Compound	Space group	Case	Theory	Result
Au2Pt2Mo	P-3m1	+2% axial strain along [1-100] at fixed cross-section	optB86b-vdW	density of states N(E) averaged over approximately EF ± 0.2 eV 0.884 states/eV per atom
NiIr2Ba	R-3m	-	hybrid DFT (HSE06)	density of states N(E) averaged over approximately EF ± 0.2 eV 0.433 states/eV per atom; avg. Fermi velocity vF 1.900 10⁵ m/s